Calculated properties

Hg3Cu6As4S12 (space group R3)
functional: r²SCAN
energy above hull: 29 meV/atom
cohesive energy: 3.12 eV/atom
density: 5.41 g/cm³
formation energy with spin-orbit coupling: -0.261 eV/atom
measured: density = 5.5 g/cm³ (aktashite)

SrAu10Ga2 (space group Fmmm)
functional: r²SCAN
absorption of a small sphere in water (400 to 700 nm): 23 μm²/μm³
absorption of a small sphere in water (700 to 1350 nm): 2.8 μm²/μm³

PtRhNiNb (space group I-4m2)
functional: r²SCAN
absorption of a small sphere in water (400 to 700 nm): 7.0 μm²/μm³
absorption of a small sphere in water (700 to 1350 nm): 4.2 μm²/μm³

YIn2 (space group P6/mmm)
functional: r²SCAN
mean interband ε2 from 800 to 2500 nm: 33